Computed values

Q: What does r²SCAN+rVV10 give for KAuPuS3 [Cmcm]?
A: The conventional cell volume (24 atoms) is 585.4 Å³.